First-principles data

- monoclinic vanadium trioxide: r2SCAN+U frequency of the highest phonon mode 696 cm⁻¹, ωLO,max at Γ 696 cm⁻¹, mean phonon frequency 389 cm⁻¹, ΘD from the first moment of the phonon DOS 746 K, largest phonon band gap 0 cm⁻¹, ZPVE 72.3 meV per atom [experimental value: V2O3 (phase not stated): Debye temperature 643 K (150 to 273 K, from elastic constants)]